First-principles data

Sc<sub>5</sub>RhGa<sub>4</sub> (space group P4/mmm, #123); r²SCAN; absorption of a small sphere in water (400 to 700 nm): 15 μm²/μm³; absorption of a small sphere in water (700 to 1350 nm): 3.5 μm²/μm³
Sc<sub>4</sub>HfAl<sub>3</sub> (space group P4/mmm, #123); r²SCAN; absorption of a small sphere in water (400 to 700 nm): 15 μm²/μm³; absorption of a small sphere in water (700 to 1350 nm): 4.5 μm²/μm³
Ti<sub>3</sub>Ta<sub>2</sub>Nb<sub>7</sub> (space group Immm, #71); r²SCAN; absorption of a small sphere in water (400 to 700 nm): 16 μm²/μm³; absorption of a small sphere in water (700 to 1350 nm): 3.3 μm²/μm³
Hf<sub>4</sub>RhZn<sub>3</sub> (space group P4/mmm, #123); r²SCAN; absorption of a small sphere in water (400 to 700 nm): 15 μm²/μm³; absorption of a small sphere in water (700 to 1350 nm): 4.4 μm²/μm³
Zr<sub>2</sub>Sn<sub>3</sub> (space group C2/m, #12); r²SCAN; absorption of a small sphere in water (400 to 700 nm): 10 μm²/μm³; absorption of a small sphere in water (700 to 1350 nm): 4.0 μm²/μm³
Li<sub>2</sub>AuIn (space group F-43m, #216); r²SCAN; absorption of a small sphere in water (400 to 700 nm): 55 μm²/μm³; absorption of a small sphere in water (700 to 1350 nm): 1.5 μm²/μm³
WNi2Ir (space group I-4m2); r²SCAN; absorption of a small sphere in water (400 to 700 nm): 6.8 μm²/μm³; absorption of a small sphere in water (700 to 1350 nm): 3.3 μm²/μm³
Y<sub>4</sub>Rh<sub>2</sub>Cu (space group R-3m, #166); r²SCAN; absorption of a small sphere in water (400 to 700 nm): 22 μm²/μm³; absorption of a small sphere in water (700 to 1350 nm): 7.0 μm²/μm³